At the r²SCAN+U+rVV10 level, CoAl2O4 in Pnma shows a bulk modulus of 171 GPa. At the r²SCAN level, V2MoN3 in R32 shows a bulk modulus of 362 GPa. According to rVV10, Br6PdS2 in P-1 (on the lattice of PdSe2Br6) has a bulk modulus of 11 GPa. According to r²SCAN, Al4CuSb3Te2 in I-4m2 has a bulk modulus of 56 GPa.